At the DFT-r2SCAN level, Hf5VRh4 (space group P4/mmm) shows a net magnetic moment of 0.00 μB per formula unit.

At the r2SCAN+rVV10 level, TaWCo3Cu (space group R3m, rhombohedral) (remark: another spin order may be lower) shows a net magnetic moment of 6.30 μB per formula unit.